DFT results

Y2ZrIr3 [P4/mmm], -2% biaxial strain in the (001) plane | r²SCAN | lattice constant a: 3.217 Å | cell parameter along the c axis: 10.92 Å | density: 12.43 g/cm³ | average nearest-neighbor distance ⟨d_NN⟩: 2.855 Å | minimum first-shell coordination distance d_min of Zr: 2.789 Å | maximum first-shell Zr–neighbour separation r_max: 2.789 Å